| Formula | Symmetry | Functional | Result |
|---|---|---|---|
| W2Ru2GeSi7 | #99 | PBEsol | volume of the unit cell 160.1 Å³; number of atoms in the cell 12 |
| Nb12Al3Sb | Pmmm | r²SCAN | cell volume V 283.2 Å³; number of atoms in the cell 16 |
| Cd4Se3Te | #25 | WC | unit cell volume 238.3 Å³; number of formula units Z 1 |
| Cs2AgNbS4 | Fddd | r2SCAN+rVV10 | unit cell volume (64 atoms) 2029 Å³ |
| Fe4Ni5 | P4/mmm | r²SCAN | volume of the conventional unit cell (18 atoms) 200.3 Å³ |
| Rb2KTaNb2O9 | #156 | PBEsol | volume of the unit cell 196.7 Å³; number of atoms in the cell 15; volume per atom 13.11 Å³ |
| Zn2SO | #115 | LDA | unit cell volume (Z = 1) 59.06 Å³; volume per atom 14.76 Å³ |
| Ni2CuIn | #123 | r²SCAN | unit cell volume (Z = 1) 51.85 Å³ |
| YB6 | Pm-3m | PET-MAD-S 1.6 (machine-learned potential) | conventional cell volume 67.35 Å³; number of atoms in the cell 7 |
| IrGe | #62 | r2SCAN+SOC | unit cell volume (Z = 4) 125.1 Å³ |
| Hg4CdAs2I4 | P21 | r2SCAN+rVV10 | volume of the unit cell 752.4 Å³; number of atoms in the cell 22 |
| HfZrSn2Te8 | #119 | r²SCAN | cell volume 844.0 Å³; number of formula units Z 2; volume per atom 35.16 Å³ |
| C8H4N2S2 | #14 | r2SCAN+D3(BJ) | cell volume V (Z = 2) 367.8 Å³ |
| HfHgSe2 | #156 | r²SCAN | volume of the unit cell (Z = 1) 118.8 Å³; volume per atom 29.71 Å³ |
| α′-Ag3In | Pm-3m | PET-OMat-S (machine-learned potential) | cell volume (Z = 1) 76.01 Å³ |
| PbMoSe4 | P-1 | BEEF-vdW | unit cell volume 329.1 Å³; number of formula units Z 2 |
| PrIrGe | #62 | r²SCAN | unit cell volume 241.9 Å³; number of formula units Z 4 |
| LaSnC | #129 | GAM | conventional cell volume 149.8 Å³; number of atoms in the cell 6 |
| ZnNiMn2O6 | #146 | r2SCAN+U | cell volume V (hexagonal axes, 30 atoms) 288.6 Å³ |
| Fe7Pt2Pd5 | #123 | PBEsol | unit cell volume 186.8 Å³; number of atoms in the cell 14 |
| NaCuSc2Te4 | #123 | PET-OMAD-S (machine-learned potential) | volume of the conventional unit cell 197.4 Å³; number of atoms in the cell 8 |
| TlBiTe2 (thallium bismuth ditelluride) | #166 | vdW-DF3-opt2 | cell volume V (hexagonal axes) 418.8 Å³; number of formula units Z 3; volume per atom 34.90 Å³ |
| LuS2 | #14 | PET-OMat-S (machine-learned potential) | volume of the unit cell 228.2 Å³; number of atoms in the cell 12 |
| AlB7P8 | #187 | PBE+D3(BJ) | conventional cell volume (Z = 1) 256.9 Å³; volume per atom 16.06 Å³ |